compound; space group; case; theory; remark; result
Mg2ZnS3; Cc; at 600 K; r2SCAN meta-GGA; -; "lattice thermal conductivity within one 100 nm grain (a) 3.9 W/(m K); lattice thermal conductivity within one 100 nm grain (b) 3.4 W/(m K); lattice thermal conductivity within one 100 nm grain (c) 4.0 W/(m K)"
amorphous Si78Al22 oxynitride with 68% N; -; -; r2SCAN+rVV10; a learned potential made the glass; density 2.93 g/cm³